- Li2HgSiSe4 [Pmn21]: r2SCAN meta-GGA (remark: doubtful) hole mass (harmonic mean over directions) 0.788 m_e
- Na₂KAt₃ [P-3m1]: r2SCAN+SOC hole mass (harmonic mean over directions) 0.530 m_e
- In3AlP3As [P3m1], -1.5% biaxial strain in the (0001) plane: DFT (PBEsol) hole mass (harmonic mean over directions) 0.158 m_e, energy relative to the unstrained cell 5.094 meV/atom, mean in-plane stress, positive in tension -2.221 GPa
- C2I4O2Pt2 [C2/c]: rVV10 (remark: doubtful) hole mass (harmonic mean over directions) 2.015 m_e
- C2H6Zn [P21/c], at 1 GPa: r2SCAN+D3(BJ) hole mass (harmonic mean over directions) 1.603 m_e
- C₄H₁₀N₂O₄ [P2₁2₁2₁], -1.5% biaxial (001) strain at constant perpendicular cell length: r2SCAN+D3(BJ)-ATM hole mass (harmonic mean over directions) 3.892 m_e, energy relative to the unstrained cell 0.800 meV/atom, mean in-plane stress, positive in tension -1.148 GPa
- Si₂H₆Zn [P2₁/c]: rVV10 hole mass (harmonic mean over directions) 1.418 m_e
- SrAl2Ga2S7 [P-1]: optPBE-vdW (remark: doubtful) hole mass (harmonic mean over directions) 1.114 m_e
- Mg2PtO4 [Cmmm]: r2SCAN meta-GGA hole mass (harmonic mean over directions) 1.630 m_e
- C4H5BrN2O [P-1], at 3 GPa: optB88-vdW hole mass (harmonic mean over directions) 2.486 m_e
- Sc2AsPO6 [R3m]: r2SCAN+D3(BJ)-ATM hole mass (harmonic mean over directions) 4.582 m_e, highest zone-centre vibration of the computed cell 854.7 cm⁻¹, energy of mixing from ScAsO3 and ScPO3 in the R3m structure 4.145 meV/atom
- cubic calcium metasilicate perovskite [Pm-3m], uniaxial [001] strain of -4.5%, laterally clamped: DFT (PBEsol) hole mass (harmonic mean over directions) 0.856 m_e, energy relative to the unstrained cell 25.72 meV/atom, uniaxial stress, positive in tension -21.52 GPa
- Sc₃GaAl₂N₆ [Cm], uniaxial [001] strain of +1.6%, laterally clamped: SCAN hole mass (harmonic mean over directions) 0.629 m_e, energy relative to the unstrained cell 3.008 meV/atom, uniaxial stress, positive in tension 5.122 GPa
- C₆H₁₂Se₂ [P-1]: HSE06+D3 (remark: doubtful) hole mass (harmonic mean over directions) 4.538 m_e
- Rb₂BiOF₅ [I4mm]: r2SCAN meta-GGA (remark: doubtful: two programs disagree under PBEsol) hole mass (harmonic mean over directions) 3.989 m_e